DFT results

r2SCAN+rVV10 gives rhombohedral Ba2 Cl1 P1 (R3̄m, No. 166) a vibrational entropy (50 K) of 26.8 J/(mol K), a vibrational entropy (100 K) of 70.8 J/(mol K), a vibrational entropy (200 K) of 130.4 J/(mol K), a vibrational entropy (298 K) of 168.4 J/(mol K), a vibrational entropy (600 K) of 236.8 J/(mol K) and a vibrational entropy (1000 K) of 287.6 J/(mol K). r2SCAN+U predicts that tetragonal La2 Mo2 O7 (I4₁/a, No. 88) has a vibrational entropy (50 K) of 16 J/(mol K), a vibrational entropy (100 K) of 59 J/(mol K), a vibrational entropy (200 K) of 154 J/(mol K), a vibrational entropy (298 K) of 234 J/(mol K), a vibrational entropy (600 K) of 404 J/(mol K) and a vibrational entropy (1000 K) of 539 J/(mol K). r2SCAN+rVV10 predicts that monoclinic Ge2 S3 Sb1 (P2₁/m, No. 11) has a vibrational entropy (50 K) of 31.2 J/(mol K), a vibrational entropy (100 K) of 79.2 J/(mol K), a vibrational entropy (200 K) of 156.6 J/(mol K), a vibrational entropy (298 K) of 210.0 J/(mol K), a vibrational entropy (600 K) of 310.8 J/(mol K) and a vibrational entropy (1000 K) of 386.4 J/(mol K). r2SCAN+rVV10 gives triclinic P1 S4 Sr1 (P1̄, No. 2) a vibrational entropy (50 K) of 24.0 J/(mol K), a vibrational entropy (100 K) of 64.2 J/(mol K), a vibrational entropy (200 K) of 130.8 J/(mol K), a vibrational entropy (298 K) of 179.4 J/(mol K), a vibrational entropy (600 K) of 275.4 J/(mol K) and a vibrational entropy (1000 K) of 349.8 J/(mol K).